I-42d MgGeAs2(100) on I41/amd CaCrO4(110) was studied in r2SCAN+rVV10, where its work of interfacial separation equals 0.700 J/m², its minimum interfacial distance equals 1.85 Å and its dipole-induced potential shift at the interface equals -0.828 eV. P4mm BaTiO3(210) on P63mc BeO(10-10) was studied in r2SCAN+rVV10, where its work of interfacial separation equals 1.67 J/m², its minimum interfacial distance equals 1.60 Å and its dipole-induced potential shift at the interface equals -0.64 eV. Within r2SCAN+rVV10, Pnnm FeP2(101) on Fm-3m LiCl(100) is found to have a work of interfacial separation of 0.33 J/m², a minimum interfacial distance of 2.52 Å and a dipole-induced potential shift at the interface of 0.99 eV. CoSi<sub>2</sub> (110) on ScS (100) was studied in r2SCAN+rVV10, where its work of interfacial separation equals 1.79 J/m², its minimum interfacial distance equals 2.61 Å and its work function difference (film minus the substrate) equals 2.12 eV. Within r2SCAN+rVV10, Ag<sub>3</sub>Sn (100) on InGaAs<sub>2</sub> (100) [zincblende (110)] (remark: this method failed a lab check: work of separation) is found to have a work of interfacial separation of 0.96 J/m². Within r2SCAN+rVV10, MgS (100) on rhombohedral Al<sub>2</sub>O<sub>3</sub> (11-23) is found to have a work of interfacial separation of 1.41 J/m², a minimum interfacial distance of 2.01 Å and a dipole-induced potential shift at the interface of 1.10 eV. Within r2SCAN+rVV10, LiI (100) on ZrSe<sub>3</sub> (001) is found to have a work of interfacial separation of 0.22 J/m², a minimum interfacial distance of 3.73 Å and a dipole-induced potential shift at the interface of -0.05 eV. TiCoSb (110) on Pb<sub>2</sub>O<sub>3</sub> (10-1) was studied in r2SCAN+rVV10, where its work of interfacial separation equals 3.58 J/m², its minimum interfacial distance equals 1.76 Å and its dipole-induced potential shift at the interface equals -0.607 eV. Within r2SCAN+rVV10, Ba<sub>2</sub>SnO<sub>4</sub> (001) on GaAs (110), fit 2 is found to have a work of interfacial separation of 0.496 J/m², a minimum interfacial distance of 1.83 Å and a dipole-induced potential shift at the interface of -2.90 eV. MnPt (110) on TaSi<sub>2</sub> (0001) was studied in r2SCAN+rVV10, where its work of interfacial separation equals 3.85 J/m², its minimum interfacial distance equals 2.46 Å and its work function difference (film minus the substrate) equals 0.183 eV. Within r2SCAN+rVV10, PtSb (10-10) on MgTe<sub>2</sub> (110) (remark: this method failed a lab check: work of separation) is found to have a work of interfacial separation of 0.786 J/m². Within r2SCAN+rVV10, TiSi (001) on InGaSb<sub>2</sub> (100) [zincblende (110)] (remark: this method failed a lab check: work of separation) is found to have a work of interfacial separation of 1.56 J/m².